| Compound | Space group | System | Functional | Remark | Result |
|---|---|---|---|---|---|
| HfZrO4 | Pc | Y on Hf's site, an ordered alloy | DFT-HSE06 | the host may rearrange around Y_Hf(+1); shallow levels aren't counted | highest stable charge 1 e |
| low quartz (silicon dioxide) | - | complex formed by a C atom occupying a Si lattice site and a Mg atom occupying a Si lattice site | DFT-HSE06 | C_Si–Mg_Si(+2) can rearrange into a lower defect; the host may rearrange around C_Si–Mg_Si(+2); C_Si–Mg_Si can rearrange into a lower defect; shallow levels aren't counted | highest stable charge 2 e |
| zinc-blende gallium(III) arsenide | - | complex formed by a Se atom occupying an As lattice site and an As vacancy defect | DFT-HSE06 | Se_As–v_As can rearrange into a lower defect; shallow levels aren't counted | highest stable charge 2 e |
| hexagonal gallium(III) nitride | - | complex formed by a P atom occupying a N lattice site and a Sc atom occupying a Ga lattice site | DFT-HSE06 | P_N–Sc_Ga(+6) can rearrange into a lower defect; P_N–Sc_Ga(+6) may not be converged; shallow levels aren't counted | highest stable charge 6 e |
| w-aluminum nitride | - | complex formed by a Be atom occupying an Al lattice site and a Ga atom occupying an Al lattice site | DFT-HSE06 | shallow levels aren't counted | highest stable charge 0 e; lowest stable charge -1 e |
| β-gallia | C2/m | complex formed by a Mg atom occupying a Ga lattice site and a Ga self-interstitial | DFT-HSE06 | shallow levels aren't counted | highest stable charge 2 e; lowest stable charge 0 e |